Calculations on Cu2 K1 Rb3 Sb2 (No. 6) (-3.6% uniaxial deformation along [100]) with r2SCAN yield a first-shell K bond distance (max.) of 4.682 angstrom and an average transverse strain of 1.572 %.